| formula | space group | theory | result |
|---|---|---|---|
| tetragonal PtRhScY | P4mm | r2SCAN meta-GGA | ΔE_hull 104 meV/atom; E_coh 5.93 eV/atom; N(E_F) 0.50 per eV per atom; band-structure Sommerfeld coefficient γ_band 4.68 mJ/(mol K²); crystal density 9.53 g cm⁻³; SOC-corrected formation energy -1.092 eV/atom |
| cubic RuCoY2 | Fm-3m | r2SCAN meta-GGA | ΔE_hull 69 meV/atom; E_coh 5.01 eV/atom; N(E_F) 0.58 per eV per atom; band-structure Sommerfeld coefficient γ_band 5.48 mJ/(mol K²); crystal density 7.12 g cm⁻³ |
| hexagonal IrHf6Sb2 | P-62m | r2SCAN meta-GGA | ΔE_hull 0.0 meV/atom; E_coh 6.27 eV/atom; N(E_F) 0.50 per eV per atom; band-structure Sommerfeld coefficient γ_band 10.53 mJ/(mol K²); crystal density 13.19 g cm⁻³; SOC-corrected formation energy -0.674 eV/atom |
| trigonal Sn2FeSr3O9 | P-3m1 | r2SCAN+U | ΔE_hull 58 meV/atom; N(E_F) 0.07 per eV per atom; band-structure Sommerfeld coefficient γ_band 2.4 mJ/(mol K²); crystal density 6.07 g cm⁻³; SOC-corrected formation energy -2.398 eV/atom |
| SnRuS | P21/c | r2SCAN meta-GGA | ΔE_hull 83 meV/atom; E_coh 4.52 eV/atom; N(E_F) 0.42 per eV per atom; band-structure Sommerfeld coefficient γ_band 3.00 mJ/(mol K²); crystal density 7.38 g cm⁻³; SOC-corrected formation energy -0.348 eV/atom |
| Ca3InSn2 | P4/mmm | r2SCAN meta-GGA | ΔE_hull 88 meV/atom; E_coh 3.16 eV/atom; N(E_F) 0.39 per eV per atom; band-structure Sommerfeld coefficient γ_band 5.46 mJ/(mol K²); crystal density 4.60 g cm⁻³; SOC-corrected formation energy -0.630 eV/atom |
| rhombohedral TaBi6O12 | R-3 | r2SCAN meta-GGA | ΔE_hull 48 meV/atom; E_coh 4.51 eV/atom; N(E_F) 0.49 per eV per atom; band-structure Sommerfeld coefficient γ_band 22.0 mJ/(mol K²); crystal density 9.27 g cm⁻³; SOC-corrected formation energy -1.429 eV/atom |
| Hf5ZrC6 | C2/m | r2SCAN meta-GGA | ΔE_hull 2 meV/atom; E_coh 8.00 eV/atom; N(E_F) 0.12 per eV per atom; band-structure Sommerfeld coefficient γ_band 3.4 mJ/(mol K²); crystal density 11.61 g cm⁻³; SOC-corrected formation energy -1.071 eV/atom |